Calculated properties

Q: What does HSE give for CrSe4TiV (Cm, no. 8)?
A: The theoretical band gap is 1.18 eV.

Q: What does r2SCAN+rVV10 give for CdGa2Cl8 (C2/m)?
A: The vibrational free energy (50 K) is 31 meV/atom, the vibrational free energy (100 K) is 25 meV/atom, the vibrational free energy (200 K) is 1 meV/atom, the vibrational free energy (298 K) is -33 meV/atom, the vibrational free energy (600 K) is -179 meV/atom and the vibrational free energy (1000 K) is -432 meV/atom.